First-principles data

formula & space group & case & functional & result & experimental value \\
\hline
bowieite (Rh2S3) & - & - & optB86b-vdW & calculated band gap 0.23 eV & band gap 0.8 eV (orthorhombic, thermal gap) \\
B6 Mn2 W5 & Amm2, #38 & - & r2SCAN & formation enthalpy -0.35 eV atom⁻¹ & - \\
Co1 Mo2 S4 & C2/c, #15 & - & r²SCAN shifted to the HSE06 gap & 589 nm refractive index for polarization 43° off the c-axis 2.87; principal refractive index at 589 nm (17° from a) 4.29; n (E ∥ b, λ = 589 nm) 4.99 & - \\
Fm-3m Pt(100) on P4mm BaTiO3(100) & - & - & r²SCAN+rVV10 & minimum atom–atom distance between film and substrate 2.10 Å; interface dipole 1.18 eV & - \\
Ba3 Bi2 O1 & Pbam, #55 & temperature: 300, bands: hse06, doping: 20 & Boltzmann transport with scattering in proportion to the density of states (r²SCAN's bands fitted to HSE06's, with spin-orbit coupling) & S (n-type, 10²⁰ cm⁻³, 300 K, τ ∝ 1/DOS) -114 uV/K; Seebeck coefficient at 300 K and a hole concentration of 10²⁰ cm⁻³ (scattering rate proportional to the DOS) 63 uV/K & - \\
Ca6Ag3N & P21/c & - & r2SCAN & distance between the nearest calcium and nitrogen atoms 2.41 Å; distance between the nearest calcium and silver atoms 2.96 Å & - \\
Na2 O6 Te1 Zr1 & R-3, #148 & - & HSE06 & formation enthalpy -2.15 eV atom⁻¹ & - \\
Hg5Bi2 & R-3m & start: r²SCAN & G0W0@r²SCAN & τe at 2 eV (G₀W₀) 8.4 fs; G0W0 electron inelastic mean free path at 2 eV 8.6 nm; quasihole lifetime at 2 eV from one-shot GW 7.6 fs; hole λ_inel (2 eV, G₀W₀) 6.7 nm; G0W0 electron inelastic mean free path at 5 eV 2.7 nm & - \\